Calculated properties

trigonal Hf5K4O12 (space group P-3m1)
functional: r2SCAN meta-GGA
α_e: 3.25
polaron binding energy for electrons: 221 meV
α_h: 4.89
polaron binding energy E_p (holes): 342 meV
averaged LO-phonon energy E_LO: 65 meV

triclinic ordered Ba0.5Ca1.5Si5O3N6 (space group P1)
functional: r2SCAN meta-GGA
α_e: 2.95
polaron binding energy for electrons: 184 meV
α_h: 5.32
polaron binding energy E_p (holes): 343 meV
averaged LO-phonon energy E_LO: 59 meV

orthorhombic ordered Cd0.6Zn0.4Te0.2Se0.8 (space group Imm2)
functional: r2SCAN+rVV10 and r2SCAN
α_e: 0.348
polaron binding energy for electrons: 9.0 meV
polaron mass for electrons: 0.11 mₑ
α_h: 1.01
polaron binding energy E_p (holes): 26 meV
polaron-renormalised hole mass: 0.73 mₑ

CaGa4O7 (space group C2/c)
functional: r2SCAN meta-GGA
α_e: 2.18
polaron binding energy for electrons: 120 meV
polaron mass for electrons: 0.57 mₑ
α_h: 7.24
averaged LO-phonon energy E_LO: 53 meV

monoclinic ordered AgGaTe1.5S0.5 (space group C2)
functional: r2SCAN+rVV10 and r2SCAN
α_e: 0.205
polaron binding energy for electrons: 4.9 meV
polaron mass for electrons: 0.11 mₑ
α_h: 0.367
polaron binding energy E_p (holes): 8.9 meV
averaged LO-phonon energy E_LO: 24 meV

cubic cesium cadmium chloride
functional: r2SCAN+rVV10 and r2SCAN
α_e: 2.66
polaron binding energy for electrons: 62 meV
polaron mass for electrons: 0.47 mₑ
α_h: 5.29
averaged LO-phonon energy E_LO: 22 meV

trigonal Pt3P2S8 (space group P-3m1)
functional: r2SCAN+rVV10 and r2SCAN
α_e: 0.233
polaron binding energy for electrons: 11 meV
polaron mass for electrons: 0.68 mₑ
averaged LO-phonon energy E_LO: 46 meV

cubic lithium tetrafluoroantimonate (LiSbF4) (space group P2_13)
functional: r2SCAN meta-GGA
α_e: 11.8
averaged LO-phonon energy E_LO: 36 meV

orthorhombic Sc2BaTe4 (space group Pnma)
functional: r2SCAN+rVV10 and r2SCAN
α_e: 0.891
polaron binding energy for electrons: 23 meV
polaron mass for electrons: 0.61 mₑ
α_h: 0.853
polaron binding energy E_p (holes): 23 meV
polaron-renormalised hole mass: 0.53 mₑ

orthorhombic CuLaBaSeS2 (space group Cmcm)
functional: r2SCAN+rVV10 and r2SCAN
α_e: 1.86
polaron binding energy for electrons: 51 meV
polaron mass for electrons: 1.0 mₑ
α_h: 2.22
polaron binding energy E_p (holes): 61 meV
polaron-renormalised hole mass: 1.6 mₑ

orthorhombic calcium orthoborate (Ca3(BO3)2) (space group Pnnm)
functional: r2SCAN meta-GGA
α_e: 2.48
polaron binding energy for electrons: 173 meV
polaron mass for electrons: 0.94 mₑ
averaged LO-phonon energy E_LO: 67 meV

orthorhombic ZnLa2O4 (space group Pnma)
functional: r2SCAN meta-GGA
α_e: 2.29
polaron binding energy for electrons: 138 meV
polaron mass for electrons: 0.96 mₑ
α_h: 4.55
polaron binding energy E_p (holes): 282 meV
polaron-renormalised hole mass: 8.9 mₑ

SrGa2Si2O8 (space group C2/c)
functional: r2SCAN meta-GGA
α_e: 3.27
polaron binding energy for electrons: 155 meV
polaron mass for electrons: 0.94 mₑ
averaged LO-phonon energy E_LO: 45 meV

Ca4Al6O13 (space group I-43m)
functional: r2SCAN meta-GGA
α_e: 2.47
polaron binding energy for electrons: 157 meV
polaron mass for electrons: 0.78 mₑ
averaged LO-phonon energy E_LO: 61 meV

rhombohedral Al2Zn3Se6 (space group R3)
functional: r2SCAN meta-GGA
α_e: 0.525
polaron binding energy for electrons: 17 meV
polaron mass for electrons: 0.19 mₑ
α_h: 1.53
polaron binding energy E_p (holes): 49 meV
polaron-renormalised hole mass: 1.6 mₑ

monoclinic InCuTeS (space group Cc)
functional: r2SCAN+rVV10 and r2SCAN
α_e: 0.134
polaron binding energy for electrons: 3.6 meV
polaron mass for electrons: 0.080 mₑ
α_h: 0.459
polaron binding energy E_p (holes): 13 meV
averaged LO-phonon energy E_LO: 27 meV

La2SiO5 (space group C2/c)
functional: r2SCAN meta-GGA
α_e: 3.98
polaron binding energy for electrons: 211 meV
α_h: 8.39
averaged LO-phonon energy E_LO: 50 meV

monoclinic niobium tetrachloride (NbCl4) (space group C2/m)
functional: r2SCAN+rVV10 and r2SCAN
α_e: 3.04
polaron binding energy for electrons: 87 meV
polaron mass for electrons: 5.1 mₑ
α_h: 9.41
averaged LO-phonon energy E_LO: 27 meV

orthorhombic Ca2GeP2 (space group Cmc2_1)
functional: r2SCAN meta-GGA
α_e: 0.530
polaron binding energy for electrons: 17 meV
polaron mass for electrons: 0.35 mₑ
α_h: 0.450
polaron binding energy E_p (holes): 15 meV
polaron-renormalised hole mass: 0.30 mₑ